First-principles data

1. Cu2ZnSiTe3S in Cm: r²SCAN largest electro-optic tensor element rij 7.03 pm/V, max. electro-optic FOM (n³r) 230 pm/V, maximum n³r/ε with ε along the applied field 18.9 pm/V
2. TiGa2MgO6 in R3: r²SCAN largest electro-optic tensor element rij 4.58 pm/V, max. electro-optic FOM (n³r) 39.2 pm/V, maximum n³r/ε with ε along the applied field 2.23 pm/V
3. Ca2ThSi8O20 in I422: r²SCAN largest electro-optic tensor element rij 0.25 pm/V, max. electro-optic FOM (n³r) 1.06 pm/V, maximum n³r/ε with ε along the applied field 0.15 pm/V
4. BaGe2P2 in P42mc: r²SCAN largest electro-optic tensor element rij 3.46 pm/V, max. electro-optic FOM (n³r) 114 pm/V, maximum n³r/ε with ε along the applied field 6.71 pm/V